## MgY<sub>2</sub>Ag (space group Fm-3m, #225)
AM05 results
cell volume: 395.3 Å³
number of atoms in the cell: 16

## L12 AuAg<sub>3</sub>
revPBE+D3(BJ) results
volume of the conventional unit cell: 65.80 Å³
number of formula units Z: 1

## LaAg<sub>2</sub>SnGe (space group I4mm, #107)
DFT-LDA results
volume of the unit cell (Z = 2): 214.6 Å³

## MgSiO3 post-perovskite (space group Cmcm)
PET-OMat-S (machine-learned potential) results
unit cell volume: 168.3 Å³
number of atoms in the cell: 20

## chalcocyanite (copper sulphate)
r2SCANh results
conventional cell volume: 270.5 Å³
number of formula units Z: 4

## Ti<sub>2</sub>B<sub>2</sub>C (space group R-3m, #166)
DFT-LDA results
unit-cell volume (hexagonal axes): 131.8 Å³
number of atoms in the cell: 15

## La3Rh2PtSn3 (space group P-62m)
SevenNet-0 (machine-learned potential) results
cell volume (Z = 1): 212.7 Å³

## RuNi4 (space group R-3m)
HISS results
remark: doubtful: the cell isn't fully relaxed
unit cell volume (hexagonal axes): 186.4 Å³
number of atoms in the cell: 15
volume per atom: 12.43 Å³

## Sc<sub>4</sub>Ga<sub>3</sub>AlN<sub>8</sub> (space group Cm, #8)
PET-MAD-S 1.6+D3(BJ) (machine-learned potential) results
unit cell volume: 321.7 Å³
number of formula units Z: 2
volume per atom: 10.05 Å³

## HoMgNi (space group P-62m, #189)
GGA-PBEsol results
volume of the unit cell: 171.4 Å³
number of atoms in the cell: 9
volume per atom: 19.04 Å³

## NaBa<sub>4</sub>B<sub>3</sub>N<sub>6</sub> (space group Im-3m, #229)
r²SCAN results
unit-cell volume (28 atoms): 495.3 Å³

## CoFe<sub>2</sub>Ni<sub>9</sub> (space group P4/mmm, #123)
GGA-PBEsol results
unit cell volume: 126.2 Å³
number of atoms in the cell: 12